DFT results

r2SCAN predicts that Sc5CSe5 in C2/m has a principal component of the electric field gradient at the carbon site of 1.67 ×10²¹ V/m² and an asymmetry parameter η of the C EFG tensor of 0.19.
r²SCAN+U gives Cs3VOF5 in I4mm an O quadrupolar coupling magnitude of 1.59 MHz and a highest O NQR frequency of 0.478 MHz.
r2SCAN predicts that Hf4GaAlC2 in P-6m2 has a bulk modulus of 147 GPa.
r2SCAN predicts that LaNbRu2 in P4/mmm has a dNN(Nb–Ru) of 2.69 Å and a dNN(La–Ru) of 3.16 Å.